Simulation summary

compound & symmetry & functional & result \\
\hline
Ga3NiCu2Zr3 & P-62m & DFT-r2SCAN & unit-cell volume (Z = 1) 143.5 Å³ \\
rock-salt SrTe & Fm-3m & DFT-PBE & unit-cell volume 304.1 Å³; number of formula units Z 4; volume per atom 38.02 Å³ \\